Calculated properties

Within r²SCAN+rVV10, ThBeP2 [I-42d] is found to have a unit cell volume (Z = 4) of 300.8 Å³. 2H-cuprous chromite was studied in r²SCAN+U, where its volume of the unit cell (8 atoms) equals 87.44 Å³ and its volume per atom equals 10.93 Å³. BaSi4H2 [P-3m1, #164] was studied in HSE06+D3, where its volume of the conventional unit cell equals 132.2 Å³ and its number of formula units Z equals 1. SbVC2 [P63mc, #186] was studied in PET-OMat-S (machine-learned potential), where its unit cell volume (Z = 2) equals 114.6 Å³.